Calculated properties

When Ba2YCr3O7 (space group Pmmm) is calculated with r2SCAN+U, the 2p-projected electron count per O site in the occupied bands is 5.1 and the centroid of the occupied O 2p PDOS (E_VBM = 0) is -3.93 eV.
When CaY2Ge4O12 (space group Cmme) is calculated with r2SCAN, the 2p-projected electron count per O site in the occupied bands is 5.0 and the centroid of the occupied O 2p PDOS (E_VBM = 0) is -2.24 eV.
We ran r2SCAN on CrV4Se8 (space group F-43m) and found that its 3d-projected electron count per Cr site in the occupied bands is 4.7, its mean energy of the filled chromium 3d states measured from the Fermi level is -1.93 eV, its 3d-projected electron count per V site in the occupied bands is 3.7, its mean energy of the filled vanadium 3d states measured from the Fermi level is -2.22 eV, its 4p-projected electron count per Se site in the occupied bands is 4.5 and its mean energy of the filled selenium 4p states measured from the Fermi level is -3.28 eV.
We ran r2SCAN on BeAt2O6 (space group P21) and found that its 6p-projected electron count per At site in the occupied bands is 2.0, its centroid of the occupied At 6p PDOS (E_VBM = 0) is -4.94 eV, its 2p-projected electron count per O site in the occupied bands is 4.9 and its centroid of the occupied O 2p PDOS (E_VBM = 0) is -2.20 eV.
We ran r2SCAN+rVV10 on Rb4Ce3HfSe8 (space group R-3m) and found that its 4p-projected electron count per Rb site in the occupied bands is 6.0, its mean energy of the filled rubidium 4p states measured from the Fermi level is -12.77 eV, its 5d-projected electron count per Ce site in the occupied bands is 1.8, its 4f-projected electron count per Ce site in the occupied bands is 1.3, its mean energy of the filled cerium 4f states measured from the Fermi level is -0.96 eV and its 5d-projected electron count per Hf site in the occupied bands is 2.6.
We ran r2SCAN on BaAs2O6 (space group P63/mcm) and found that its 2p-projected electron count per O site in the occupied bands is 5.0 and its centroid of the occupied O 2p PDOS (E_VBM = 0) is -2.10 eV.
We ran r2SCAN on LaPt4In4 (space group P6_3/mmc) and found that its 5d-projected electron count per La site in the occupied bands is 2.2, its mean energy of the filled lanthanum 5d states measured from the Fermi level is -2.82 eV, its 4f-projected electron count per La site in the occupied bands is 0.2, its mean energy of the filled lanthanum 4f states measured from the Fermi level is -2.47 eV, its 5d-projected electron count per Pt site in the occupied bands is 9.0 and its mean energy of the filled platinum 5d states measured from the Fermi level is -3.29 eV.
When C15H18O2S (space group P2_1) is calculated with r2SCAN+rVV10, the 2p-projected electron count per C site in the occupied bands is 2.9, the centroid of the occupied C 2p PDOS (E_VBM = 0) is -5.16 eV, the 1s-projected electron count per H site in the occupied bands is 0.7, the centroid of the occupied H 1s PDOS (E_VBM = 0) is -5.99 eV, the 2p-projected electron count per O site in the occupied bands is 4.6 and the centroid of the occupied O 2p PDOS (E_VBM = 0) is -4.51 eV.
When LaPd2Al2 (space group P4/nmm) is calculated with r2SCAN, the 3p-projected electron count per Al site in the occupied bands is 2.0 and the mean energy of the filled aluminum 3p states measured from the Fermi level is -2.62 eV.
When NiTiTeO6 (space group P-31c) is calculated with r2SCAN+U, the 3d-projected electron count per Ni site in the occupied bands is 8.2, the centroid of the occupied Ni 3d PDOS (E_VBM = 0) is -2.52 eV, the 3d-projected electron count per Ti site in the occupied bands is 1.8, the centroid of the occupied Ti 3d PDOS (E_VBM = 0) is -3.21 eV, the 5s-projected electron count per Te site in the occupied bands is 0.7 and the centroid of the occupied Te 5s PDOS (E_VBM = 0) is -9.40 eV.
We ran r2SCAN+rVV10 on La2PtAs (space group Cmcm) and found that its 5d-projected electron count per La site in the occupied bands is 2.0, its 4f-projected electron count per La site in the occupied bands is 0.2, its mean energy of the filled lanthanum 4f states measured from the Fermi level is -2.21 eV, its 5d-projected electron count per Pt site in the occupied bands is 9.0, its mean energy of the filled platinum 5d states measured from the Fermi level is -3.31 eV and its 4s-projected electron count per As site in the occupied bands is 1.5.
We ran r2SCAN on Ti2SnS4 (space group C2/m) and found that its 3d-projected electron count per Ti site in the occupied bands is 2.7, its mean energy of the filled titanium 3d states measured from the Fermi level is -3.30 eV, its 5s-projected electron count per Sn site in the occupied bands is 1.9, its mean energy of the filled tin 5s states measured from the Fermi level is -6.43 eV, its 5p-projected electron count per Sn site in the occupied bands is 1.7 and its 3p-projected electron count per S site in the occupied bands is 4.6.
When YMg2S3 (space group P-3m1) is calculated with r2SCAN, the 4d-projected electron count per Y site in the occupied bands is 2.2, the 3p-projected electron count per S site in the occupied bands is 5.2 and the mean energy of the filled sulfur 3p states measured from the Fermi level is -5.31 eV.
We ran r2SCAN on AuZn3Ga (space group P2_1) and found that its 5d-projected electron count per Au site in the occupied bands is 9.7, its mean energy of the filled gold 5d states measured from the Fermi level is -5.50 eV, its 3d-projected electron count per Zn site in the occupied bands is 10, its mean energy of the filled zinc 3d states measured from the Fermi level is -7.96 eV, its 4s-projected electron count per Ga site in the occupied bands is 1.6 and its mean energy of the filled gallium 4s states measured from the Fermi level is -6.64 eV.
When Sc3Ru3GaGe2 (space group P-62m) is calculated with r2SCAN, the 4p-projected electron count per Ga site in the occupied bands is 2.3, the mean energy of the filled gallium 4p states measured from the Fermi level is -2.89 eV, the 4s-projected electron count per Ge site in the occupied bands is 1.4, the mean energy of the filled germanium 4s states measured from the Fermi level is -8.94 eV, the 4p-projected electron count per Ge site in the occupied bands is 3.1 and the mean energy of the filled germanium 4p states measured from the Fermi level is -2.83 eV.
When Sr2Ir4InSn3 (space group P-4m2) is calculated with r2SCAN, the 5d-projected electron count per Ir site in the occupied bands is 8.3, the mean energy of the filled iridium 5d states measured from the Fermi level is -2.44 eV, the 5s-projected electron count per In site in the occupied bands is 1.2, the mean energy of the filled indium 5s states measured from the Fermi level is -6.02 eV, the 5p-projected electron count per In site in the occupied bands is 2.1 and the mean energy of the filled indium 5p states measured from the Fermi level is -3.59 eV.
When Fe2CoPt2 (space group C2/m) is calculated with r2SCAN, the 3d-projected electron count per Fe site in the occupied bands is 6.5, the mean energy of the filled iron 3d states measured from the Fermi level is -3.33 eV, the 3d-projected electron count per Co site in the occupied bands is 7.7, the mean energy of the filled cobalt 3d states measured from the Fermi level is -2.40 eV, the 5d-projected electron count per Pt site in the occupied bands is 9.0 and the mean energy of the filled platinum 5d states measured from the Fermi level is -3.82 eV.
We ran r2SCAN+U on Y2MnCrO6 (space group P2_1/c) and found that its 4d-projected electron count per Y site in the occupied bands is 1.2, its centroid of the occupied Y 4d PDOS (E_VBM = 0) is -4.27 eV, its 3d-projected electron count per Mn site in the occupied bands is 4.9, its centroid of the occupied Mn 3d PDOS (E_VBM = 0) is -4.05 eV, its 3d-projected electron count per Cr site in the occupied bands is 4.1 and its centroid of the occupied Cr 3d PDOS (E_VBM = 0) is -2.88 eV.
We ran r2SCAN on SrCoGe3 (space group I4mm) and found that its 3d-projected electron count per Co site in the occupied bands is 8.1, its mean energy of the filled cobalt 3d states measured from the Fermi level is -1.54 eV, its 4s-projected electron count per Ge site in the occupied bands is 1.6, its mean energy of the filled germanium 4s states measured from the Fermi level is -8.27 eV, its 4p-projected electron count per Ge site in the occupied bands is 2.9 and its mean energy of the filled germanium 4p states measured from the Fermi level is -3.02 eV.
When Zr2Ir4P3 (space group P-62m) is calculated with r2SCAN, the 4d-projected electron count per Zr site in the occupied bands is 3.1, the mean energy of the filled zirconium 4d states measured from the Fermi level is -3.11 eV, the 5d-projected electron count per Ir site in the occupied bands is 7.9, the mean energy of the filled iridium 5d states measured from the Fermi level is -4.03 eV, the 3p-projected electron count per P site in the occupied bands is 3.5 and the mean energy of the filled phosphorus 3p states measured from the Fermi level is -6.09 eV.
We ran r2SCAN on La7Ge3 (space group P63mc) and found that its 4p-projected electron count per Ge site in the occupied bands is 3.0 and its mean energy of the filled germanium 4p states measured from the Fermi level is -1.78 eV.
When LaCoIr2Ga4 (space group R-3m) is calculated with r2SCAN, the 5d-projected electron count per Ir site in the occupied bands is 8.1, the mean energy of the filled iridium 5d states measured from the Fermi level is -2.89 eV, the 4s-projected electron count per Ga site in the occupied bands is 1.1, the mean energy of the filled gallium 4s states measured from the Fermi level is -7.16 eV, the 4p-projected electron count per Ga site in the occupied bands is 2.1 and the mean energy of the filled gallium 4p states measured from the Fermi level is -3.83 eV.
We ran r2SCAN on Cu7Ag (space group P4/mmm) and found that its 3d-projected electron count per Cu site in the occupied bands is 9.8, its mean energy of the filled copper 3d states measured from the Fermi level is -2.93 eV, its 4d-projected electron count per Ag site in the occupied bands is 9.8 and its mean energy of the filled silver 4d states measured from the Fermi level is -5.50 eV.
When Zr7Co2Pt2 (space group Imm2) is calculated with r2SCAN, the 4d-projected electron count per Zr site in the occupied bands is 3.1, the mean energy of the filled zirconium 4d states measured from the Fermi level is -1.96 eV, the 3d-projected electron count per Co site in the occupied bands is 7.9, the mean energy of the filled cobalt 3d states measured from the Fermi level is -2.00 eV, the 5d-projected electron count per Pt site in the occupied bands is 8.9 and the mean energy of the filled platinum 5d states measured from the Fermi level is -4.10 eV.